First-principles data

Crystal; Space group; System; Method; Remark; Result; lab value
trigonal YOS; #164; -; HSE06 hybrid DFT; -; theoretical electronic band gap 1.8 eV; -
cubic rubidium potassium aluminum chloride Rb2KAlCl6; #225; -; r2SCAN+rVV10; -; volume 28 Å3/atom; -
orthorhombic Sn3Ge3Se3TeS2; #38; -; RPBE; doubtful: it includes the strain energy of another functional's geometry; E_form -0.2 eV per atom; -
Zn2In2S5; R3m; -; HSE06 hybrid DFT; -; theoretical direct band gap 0.71 eV; band gap = 2.62 eV (IIIa, 300 K, direct, E perpendicular to c, reflection)
NaCu4Te3; R3m; -; r2SCAN meta-GGA; -; net spin moment 0.0 μB per atom; -
rhombohedral MoSeTe; #160; 2D sheet, layer number N = 1; r2SCAN+D3(BJ); -; energy of cleavage 0.5 J/m^2; -
BiCuI4; Imma; -; r2SCAN+rVV10; -; net spin moment 0.0 μB per atom; -
tetragonal strontium actinium scandium oxide SrAc2Sc2O7; #139; -; r2SCAN meta-GGA; -; theoretical direct band gap 3.94 eV; -
rhombohedral Th2CN; #166; -; r2SCAN, at 300 K with vibrations; -; r2SCAN volume at room temperature including vibrational effects 18.53 Å3/atom; -
PbFCl-type YOCl; -; -; r2SCAN+rVV10; -; net spin moment 0.0 μB per atom; -
tetragonal hafnium tungsten titanium oxide HfWTi2O8; #115; biaxial ε∥ = +3%, (110) plane; GGA-PBE; -; volume 13 Å3/atom; -
orthorhombic TaSbO5; #47; -; MACE-MPA-0+D3(BJ) (machine-learned potential); -; bulk modulus B 184 GPa; -
rhombohedral Fe4LaSi3O12; #148; -; r2SCAN+U; -; E_form -2.4 eV per atom; -
YCuP2; P21/m; -; r2SCAN meta-GGA; -; ρ(300 K) 31 μΩ·cm; -
trigonal Ga4Te3S; #156; -; PBE+D3(BJ); -; bulk modulus B 29 GPa; -
rhombohedral palladium bromide PdBr2; #166; -; rev-vdW-DF2; -; E_form -0.4 eV per atom; PdBr2 (P21/c): formation enthalpy = -104.2 kJ/mol (298 K)